Calculated properties

Formula & Space group & Theory & Onset of direct absorption at 1 per μm [eV] & Calculated onset above band gap [eV] & Onset of direct absorption at 10 per μm [eV] & Direct absorption at 589 nm [per μm] & Efficiency of an ideal solar cell 0.5 μm thick by direct absorption [%] \\
\hline
ScGa$_{2}$Cl$_{5}$ & C2/c & r²SCAN+rVV10 shifted to the HSE06 gap & 3.36 & 0.06 & 3.74 & 0.00 & 1.8 \\
strontium stannate & P2$_{1}$/c & r²SCAN shifted to the HSE06 gap & 4.34 & 0.20 & 5.13 & 0.00 & 0.0 \\
MgV6O5F19 & P1 & r²SCAN+U+rVV10 shifted to the HSE06 gap & 3.11 & 0.12 & 3.77 & 0.00 & 1.8 \\
ordered Mg$_{0.5}$Cd$_{0.5}$S & P-4m2 & r²SCAN shifted to the HSE06 gap & 3.18 & 0.03 & 4.21 & 0.00 & 2.8 \\